At the HSE06 level, Ba2Ti3Ir4O18 (P21/c) shows a computed direct band gap of 1.50 eV.
At the r2SCAN level, a (013)-oriented GeSi2O6 surface (P212121) shows a surface energy per unit area of 1.8 J/m².
At the r²SCAN+rVV10 level, RhSrSb2 (Cmcm) (remark: metallic, and in good metals electrons carry most of the heat) shows a B/G of 2.98, a longitudinal acoustic velocity of 3.85 km s⁻¹, a transverse acoustic velocity of 1.85 km s⁻¹, an average sound velocity of 2.08 km s⁻¹, a Debye temperature of 210 K and an amorphous limit of the lattice thermal conductivity of 0.48 W/m·K.
According to r2SCAN, InRhTb (P-62m) has a ħω_p (intraband, unscreened) of 3.46 eV, a lowest unscreened intraband plasma energy over electric-field directions of 2.93 eV, a lowest plasmon frequency of 13.16 eV, a solar-weighted absorptance of an optically thick sample of 41 %, a daylight transmittance of a 10 nm film of 27 % and a hyperbolic bandwidth of 0.00 eV.
At the r2SCAN level, Y2CoGa (Amm2) shows an imaginary dielectric function ε2 (interband only) at 0.5 eV of 59, an imaginary dielectric function ε2 (interband only) at 0.75 eV of 44, an imaginary dielectric function ε2 (interband only) at 1 eV of 30, an imaginary dielectric function ε2 (interband only) at 1.25 eV of 24, an imaginary dielectric function ε2 (interband only) at 1.5 eV of 23 and an imaginary dielectric function ε2 (interband only) at 2 eV of 17.
At the r²SCAN+rVV10 shifted to the HSE06 gap level, C16H9NO2S (P-1) shows a static refractive index n(0) of 1.96, an optical dielectric constant of 3.84, a 589 nm refractive index of 2.10, a Δn (long-wavelength limit) of 0.725, a birefringence at 589 nm of 0.954 and a lowest photon energy with direct absorption coefficient α_dir ≥ 1 μm⁻¹ of 3.06 eV.
At the r2SCAN level, Fe3Al (Fm-3m) (-2% biaxial strain in the (111) plane) shows a magnetic moment of 1.8 μ_B/atom. In the lab, unstrained Fe3Al (Fm-3m) shows a saturation moment per atom of 1.3 μB.
According to EAM (force field), Ag3Pt (Pm-3m) (remark: without LO-TO splitting) has a highest-frequency Γ mode without LO–TO splitting of 193 cm^-1.
According to r²SCAN+rVV10, the 121Sb Mössbauer spectrum of C18H15Cl3PSb (P-1) has a δ(Sb) relative to InSb of -6.57 mm/s, a Sb quadrupole coupling constant of 7.21 mm/s, an electric field gradient Vzz at Sb of -16.4 ×10²¹ V/m² and an asymmetry parameter of the electric field gradient at Sb of 0.52.
At the HISS level, Ni3In2Ge (P6/mmm) shows a computed band gap Eg of 0.0 eV.
According to r²SCAN with HSE06 band edges, a vanadium substitutional on lanthanum in AgLaOTe (P4/nmm) (remark: further charges may be stable) has a no. of unpaired e⁻ (charge 0) of 2, a no. of unpaired e⁻ (charge -1) of 3 and a no. of unpaired e⁻ (charge -2) of 4.
According to r²SCAN shifted to the HSE06 gap, GaReGe (I4mm) has a computed offset of the absorption onset above the band gap of 0.49 eV, a lowest photon energy with direct absorption coefficient α_dir ≥ 10 μm⁻¹ of 1.85 eV, an α at 589 nm (direct transitions only) of 15 per μm and an ideal solar cell efficiency for a 0.5 μm thick absorber with direct absorption only of 8.3 %.
At the r2SCAN level, Pd6Ba2GeSb (C2/m) shows a Ba 5p PDOS per atom integrated over occupied states of 6.0, an occupied Ba 5p band centre relative to EF of -13.60 eV, a Pd 4d PDOS per atom integrated over occupied states of 9.5, an occupied Pd 4d band centre relative to EF of -2.81 eV, a Ge 4s PDOS per atom integrated over occupied states of 1.4 and an occupied Ge 4s band centre relative to EF of -9.29 eV.
According to r2SCAN, CrMoV2 (P4/mmm) has a ρλ product along the least favorable axis of 16.4 ×10⁻¹⁶ Ω m².
According to HSE06, Cr on Ga's site in Ga7BN8 (Cm) (site 4b at 0.34 0.24 0.17) has a 0–0 transition energy for electron capture starting from charge state +1 of 1.88 eV, an E_rel (e⁻ capture at q = +1) of 0.87 eV, an average vibrational quantum for electron capture by a centre of charge +1 of 79 meV, a lower limit on the Huang–Rhys factor for electron capture by a center of charge +1 of 11.0, a classical barrier for nonradiative electron capture in the +1 charge state of 0.29 eV and an Eem (radiative e⁻ capture, initial charge +1) of 1.01 eV.
At the r²SCAN shifted to the HSE06 gap level, Os2Ge3 (Pbcn) shows an index of refraction for a-polarized light (589 nm) of 6.20, a refractive index along the b axis at 589 nm of 6.32 and a refractive index nc at 589 nm of 5.69.